Computed values

## orthorhombic KAl2(PO4)2F·4H2O (space group Pba2), conduction electrons
HSE06 with spin–orbit coupling results
Seebeck coefficient S at T = 600 K and doping concentration 1e+18 cm⁻³: -506 μV K⁻¹
Seebeck coefficient S at T = 600 K and doping concentration 1e+19 cm⁻³: -310 μV K⁻¹
Seebeck coefficient S at T = 600 K and doping concentration 1e+20 cm⁻³: -134 μV K⁻¹

## monoclinic Sr6Se5 (space group C2/m), holes in the valence band
r2SCAN with spin–orbit coupling results
remark: The undoped crystal's own electrons and holes change the coefficient by 10 μV/K or more up to 10¹⁸ per cm³ at 300 K, up to 10²⁰ at 600 K and up to 10²⁰ at 900 K, and the second set's often at heavier doping and lower temperature too. Those values, of which some even have their sign reversed, hang on the gap, and on giving electrons and holes the same relaxation time. r2SCAN usually makes a gap too narrow. HSE06 gives these bands a gap of 0.71 eV
Seebeck coefficient S at T = 600 K and doping concentration 1e+18 cm⁻³: -326 μV K⁻¹
Seebeck coefficient S at T = 600 K and doping concentration 1e+19 cm⁻³: -126 μV K⁻¹
Seebeck coefficient S at T = 600 K and doping concentration 1e+20 cm⁻³: 340 μV K⁻¹
Seebeck coefficient S at T = 600 K and doping concentration 1e+21 cm⁻³: 164 μV K⁻¹

## hexagonal GaCa3N3 (space group P63/m), conduction electrons
HSE06 with spin–orbit coupling results
Seebeck coefficient S at T = 600 K and doping concentration 1e+18 cm⁻³: -417 μV K⁻¹
Seebeck coefficient S at T = 600 K and doping concentration 1e+19 cm⁻³: -226 μV K⁻¹
Seebeck coefficient S at T = 600 K and doping concentration 1e+20 cm⁻³: -78 μV K⁻¹

## orthorhombic CsHSi2O5 (space group Pnma), conduction electrons
r2SCAN with spin–orbit coupling results
Seebeck coefficient S at T = 600 K and doping concentration 1e+18 cm⁻³: -495 μV K⁻¹
Seebeck coefficient S at T = 600 K and doping concentration 1e+19 cm⁻³: -300 μV K⁻¹
Seebeck coefficient S at T = 600 K and doping concentration 1e+20 cm⁻³: -127 μV K⁻¹